When Ti3Cu2TlRb3Se8 (R-3m, No. 166) is calculated with r2SCAN (remark: the magnetic order is undecided), the maximum local magnetic moment is 0.65 μ_B, the net magnetization is 0.06 T, the absolute value of the spin polarization at EF is 100 % and the ferromagnetic stabilization energy relative to the lowest competing magnetic order is 0.0 meV per magnetic atom. We ran r2SCAN+rVV10 on La4SnAs2Te (P2/m) and found that its optical absorption per unit volume of a small spherical particle in water between 400 and 700 nm is 13 μm²/μm³ and its optical absorption per unit volume of a small spherical particle in water between 700 and 1350 nm is 8.1 μm²/μm³. We ran r2SCAN+rVV10 on Y5Zn2Te2 (Cmce) and found that its net magnetization is 0.045 T and its spin polarization at the Fermi level is 60 %. We ran r2SCAN on Ti2HfKN4 (R3m, No. 160) and found that its formation energy per atom is -1.56 eV atom⁻¹. When Ti5Sn3Se (P63/mcm) is calculated with r2SCAN, the optical absorption per unit volume of a small spherical particle in water between 400 and 700 nm is 14 μm²/μm³ and the optical absorption per unit volume of a small spherical particle in water between 700 and 1350 nm is 5.6 μm²/μm³. When the (Al_Si–V_O) defect complex in hafnon (hafnium orthosilicate) is calculated with r2SCAN, the binding energy for (Al_Si–V_O)^•• from Al_Si^× + V_O^•• (> 0 is attractive) is 0.74 eV, the binding energy for (Al_Si–V_O)^• from Al_Si′ + V_O^•• (> 0 is attractive) is 1.20 eV, the binding energy for (Al_Si–V_O)^× from Al_Si′ + V_O^• (> 0 is attractive) is 0.83 eV, the binding energy for (Al_Si–V_O)′ from Al_Si′ + V_O^× (> 0 is attractive) is -0.27 eV, the binding energy for (Al_Si–V_O)′′ from Al_Si′ + V_O′ (> 0 is attractive) is -0.73 eV and the binding energy for (Al_Si–V_O)′′′ from Al_Si′ + V_O′′ (> 0 is attractive) is -1.36 eV. We ran HSE06 + spin-orbit coupling on holes in SrY2GeN4 (Cmcm) and found that its maximum S²σ/τ at 300 K is 22 ×10¹⁰ W/(m K² s), its maximum S²σ/τ at 600 K is 39 ×10¹⁰ W/(m K² s) and its maximum S²σ/τ at 900 K is 51 ×10¹⁰ W/(m K² s). We ran r2SCAN on HfNiPtCu (I-4m2) and found that its incompressibility is 198 GPa. We ran r2SCAN + spin-orbit coupling on electrons in SrAs (P-62m, No. 189) (remark: The undoped crystal's own electrons and holes change the coefficient by 10 μV/K or more up to 10¹⁹ per cm³ at 600 K and up to 10¹⁹ at 900 K, and the second set's often at heavier doping and lower temperature too. Those values hang on the gap, and on giving electrons and holes the same relaxation time. r2SCAN usually makes a gap too narrow. HSE06 gives these bands a gap of 0.55 eV) and found that its Seebeck coefficient at 600 K and a carrier concentration of 1e+18 cm⁻³ is -238 μV K⁻¹, its Seebeck coefficient at 600 K and a carrier concentration of 1e+19 cm⁻³ is -296 μV K⁻¹, its Seebeck coefficient at 600 K and a carrier concentration of 1e+20 cm⁻³ is -154 μV K⁻¹ and its Seebeck coefficient at 600 K and a carrier concentration of 1e+21 cm⁻³ is -68 μV K⁻¹. We ran r2SCAN+rVV10 on Pb2CdBr6 (R-3m, No. 166) and found that its conduction-band effective mass is 0.40 mₑ. When InNi2Ca (Pmma, No. 51) is calculated with r2SCAN, the L* value is 80, the a* is 0.00, the CIELAB b* is 7 and the CIELAB chroma is 7. When neutral V_N in zinc-blende cobalt mononitride (in the nitrogen-rich limit) is calculated with r2SCAN, the unrelaxed defect formation energy is 1.15 eV and the change in total magnetic moment is 0.3 μ_B. When CdI2-type hafnium(IV) selenide is calculated with HSE06 + spin-orbit coupling, the ratio of electrical conductivity to relaxation time at 600 K without doping is 0.00098 ×10¹⁸ per Ω m s and the ratio of electrical conductivity to relaxation time at 900 K without doping is 0.042 ×10¹⁸ per Ω m s. When Zr6ZnIn (Pm-3) is calculated with r2SCAN, the avg. Bader charge (Zr) is 0.51 e, the avg. Bader charge (Zn) is -1.47 e and the avg. Bader charge (In) is -1.62 e. When Al2LiNa9K2As6 (P1, No. 1) is calculated with r2SCAN, the G-modulus is 16 GPa and the elastic modulus is 39 GPa. When V_As in Ga5As3Se3 (Pmm2, No. 25) (2g (0, 0.17, 0.76)) is calculated with r2SCAN+rVV10 with HSE06 band edges (remark: further charges may be stable), the 0–0 transition energy for electron capture starting from charge state +1 is 0.96 eV, the relaxation energy E_rel (electron capture, initial charge +1) is 0.48 eV, the average phonon energy for electron capture in charge state +1 is 15 meV, the lower limit on the Huang–Rhys factor for electron capture by a center of charge +1 is 31.0, the classical electron capture barrier ΔEb (initial charge +1) is 0.12 eV and the PL peak position for radiative electron capture by the +1 charge state is 0.48 eV.